{"compound": "perovskite-type SmRh₃B", "method": "PBEsol+U", "remark": "doubtful: the cells may be in different spin or electronic states, so their differences needn't come from the stated change", "total spin moment [μB per formula unit]": 4.98}
{"compound": "Al1 Cr1 Ge1 O6", "space_group": "P4₂nm", "method": "r2SCAN+U", "total spin moment [μB per formula unit]": 1.00}
{"compound": "Bi3 Gd1", "space_group": "P6₃/mmc", "method": "r2SCAN meta-GGA", "total spin moment [μB per formula unit]": 0.00}
{"compound": "ErIrH6", "space_group": "R-3m", "method": "r2SCAN meta-GGA", "remark": "4f moments left out", "total spin moment [μB per formula unit]": 0.00}
{"compound": "Ag1 Mn1 Se2", "space_group": "R3m", "method": "r2SCAN meta-GGA", "total spin moment [μB per formula unit]": 4.0}
{"compound": "Pb1 Pd1", "space_group": "P6₃/mmc", "method": "r2SCAN+rVV10", "total spin moment [μB per formula unit]": 0.00}
{"compound": "Be2 Ni2 Si1", "space_group": "P4̄c2", "method": "r2SCAN meta-GGA", "total spin moment [μB per formula unit]": 0.00}
{"compound": "Ce1 Co1 Ir1 Si2", "space_group": "I4̄m2", "method": "r2SCAN meta-GGA", "total spin moment [μB per formula unit]": 0.07}